Computed values

ZrH2Te (R3m, no. 160); DFT-r2SCAN; energy above hull 0.0 meV/atom; cohesive energy 3.84 eV/atom; density 6.44 g/cm³; formation energy with spin-orbit coupling -0.678 eV/atom
GeAsSbTe glass (atomic ratio Ge:As:Sb:Te = 22:11:5:62); r2SCAN+rVV10 (remark: a learned potential made the glass); density 5.451 g/cm³; Young's modulus 21.739 GPa; mean coordination 2.690; mean bond length 2.696 Å; formation energy 0.058 eV/atom
Zr4NbC4(110) (I4/m, no. 87), outermost layer half a plane of Nb, subsurface ZrC; DFT-r2SCAN; surface energy 2.50 J/m2
MnCo5 (P-62m, no. 189); DFT-r2SCAN; density 8.60 g/cm³
CMn2 (P-3m1, no. 164), using the CV2 cell parameters; DFT-PBEsol; lowest optical phonon at the zone centre (negative if imaginary) 165.2 cm⁻¹
TlOsO3 (P6_3/mmc, no. 194); DFT-r2SCAN; bulk modulus 117 GPa
V14MoIr (P4/mmm, no. 123); DFT-r2SCAN; formation energy -0.17 eV/atom
CsTlInNbTe4 (I222); PET-OMat-S+D3(BJ) (machine-learned potential); highest zone-centre vibration of the computed cell 266.3 cm⁻¹
Rb2NaAl6F21 (C2, no. 5), H interstitial defect, under the most favorable growth conditions for the defect; r2SCAN with HSE06 band edges (remark: By its imaginary polar vibration the perfect crystal would distort at 0 K, and these numbers are for the undistorted form); formation energy with Fermi level at valence band top (charge +1) -3.50 eV; formation energy with Fermi level at valence band top (charge 0) 3.35 eV; formation energy with Fermi level at valence band top (charge -1) 10.26 eV
K2TlAgH4 (Imm2, no. 44); DFT-HSE06; onset of strong absorption (10 per μm) 2.959 eV; reflectance at 589 nm 19.33 %; refractive index at 589 nm 2.569; extinction coefficient at 589 nm 0.000; refractive index at 193 nm 1.176; extinction coefficient at 193 nm 1.070
Cu(111) on Zr-ended Zr2SnC(0001) (211 MAX structure); r2SCAN+rVV10; work of separation 3.89 J/m²; work of adhesion (at most twice the metal's surface energy) 3.71 J/m²; contact angle 0 degrees; spacing 2.38 Å
WAl (P4/nmm, no. 129); DFT (LDA); lowest optical phonon at the zone centre (negative if imaginary) 154.2 cm⁻¹
Ca5P2 (C2/c, no. 15); DFT-HSE06; sizes of the largest moments within atomic spheres (Ca) 0.11 μB
Sr2LaBiO6 (R-3, no. 148); mTASK (remark: doubtful); hole mass (harmonic mean over directions) 1.028 m_e
Pd13In5 (C2/m, no. 12); DFT-r2SCAN; states at the Fermi level 0.26 per eV per atom
ordered NbW0.8Mo0.2 (P4/mmm, no. 123); DFT-r2SCAN; resistivity times mean free path along worst axis 8.90 ×10⁻¹⁶ Ω m²
ordered PdGe0.75Si0.25 (Pm, no. 6); DFT-r2SCAN; field gradient Vzz (Si) -2.61 ×10²¹ V/m²; field gradient's asymmetry (Si) 0.47
CuIn3P2Se2 (P-4m2); LAK; computed band gap 0.53 eV
Rh2AuSi4 (R-3m, no. 166); DFT-r2SCAN; absorption of a small sphere in water (400 to 700 nm) 18 μm²/μm³; absorption of a small sphere in water (700 to 1350 nm) 7.7 μm²/μm³
SrScIrO6 (P312, no. 149); DFT-r2SCAN (remark: without LO-TO splitting); highest zone-center phonon frequency 735 cm-1
Mg14ZnNiO16 (Pmmm); r2SCAN+U; highest mode slope 3.3 cm-1/GPa; highest mode Gruneisen parameter 0.89; least Gruneisen parameter of modes from 50 cm-1 0.45; bulk modulus 171 GPa
Pt4Ga3Ge (Pm, no. 6); DFT-r2SCAN; electrons per atom (filled shells, Ge 4s) 1.4; band centre from the Fermi level (filled shells, Ge 4s) -9.16 eV; electrons per atom (filled shells, Ge 4p) 2.6; band centre from the Fermi level (filled shells, Ge 4p) -4.35 eV
Tl2NpO4 (I4/mmm); DFT-r2SCAN; net magnetic moment 0.00 μB/atom
Sr2Pb3 (P4/mbm, no. 127); DFT-r2SCAN; electrons per atom (filled shells, Pb 6s) 1.7; band centre from the Fermi level (filled shells, Pb 6s) -8.27 eV; electrons per atom (filled shells, Pb 6p) 3.1; band centre from the Fermi level (filled shells, Pb 6p) -1.60 eV
Bi2O2Te (I4/mmm); PET-OMAD-S (machine-learned potential); lowest optical phonon at the zone centre (negative if imaginary) 47.44 cm⁻¹
TiPdIn (Cmcm); DFT-r2SCAN; field gradient Vzz (Ti) 1.69 ×10²¹ V/m²; field gradient's asymmetry (Ti) 0.73; quadrupole coupling size (Ti) 10.1 MHz; highest NQR line (Ti) 2.04 MHz; field gradient Vzz (Pd) -2.96 ×10²¹ V/m²; field gradient's asymmetry (Pd) 0.10
TaSiCSn (R3m); AM05; formation energy 0.72 eV/atom
CdSi(As0.75P0.25)2 (I-42d, no. 122), random substitutional alloy; DFT-HSE06; computed band gap with spin-orbit coupling 1.71 eV
alpha-AgSbS2 (C2/c, no. 15), Sb self-interstitial; r2SCAN with HSE06 band edges (remark: further charges may be stable); transition level above valence band (+2/+1) 0.91 eV; transition level below conduction band (+2/+1) 1.21 eV; transition level above valence band (+1/-1) 1.04 eV; transition level below conduction band (+1/-1) 1.08 eV
MoPt6Cu (P4/mmm, no. 123); DFT-r2SCAN; volume 14.8 Å³/atom
rutile-type RuO2; DFT-PBEsol; computed band gap 0.00 eV; vs experiment: band gap = 0 eV (rutile, metallic, no gap)
CaScS2F (P4/nmm), at 300 K; DFT-r2SCAN; median speed (heat carriers along the best direction) 2.5 km/s; median lifetime (heat carriers along the best direction) 3.8 ps